At the r²SCAN level, Co<sub>3</sub>VZr<sub>2</sub> (space group P6<sub>3</sub>/mmc) shows a unit-cell volume (Z = 2) of 169.1 Å³.
According to r²SCAN, KGeSb (space group P6<sub>3</sub>mc) has a volume of the conventional unit cell (6 atoms) of 192.8 Å³.
At the LAK level, PbZrO3 (space group P4mm) shows a unit cell volume of 75.38 Å³ and a number of formula units Z of 1.
At the HSE06+D3 level, C<sub>4</sub>H<sub>20</sub>Al<sub>4</sub>Cl<sub>2</sub>P<sub>2</sub>O<sub>6</sub> (space group P-1) shows a unit cell volume (38 atoms) of 420.2 Å³.
At the MACE-MPA-0 (machine-learned potential) level, Ta<sub>3</sub>HfSe<sub>3</sub>O<sub>5</sub> (space group Pmm2) shows a volume of the conventional unit cell (12 atoms) of 193.7 Å³ and a volume per atom of 16.14 Å³.
At the r2SCAN+rVV10 level, BaScP (space group P4/nmm) shows a cell volume (6 atoms) of 187.3 Å³.
At the GGA-PBEsol level, AgPt<sub>6</sub>Sc (space group P4/mmm) shows a cell volume of 123.1 Å³ and a number of atoms in the cell of 8.
At the r²SCAN level, Pt<sub>3</sub>Gd<sub>7</sub> (space group P6<sub>3</sub>mc) shows a conventional cell volume (Z = 2) of 551.0 Å³.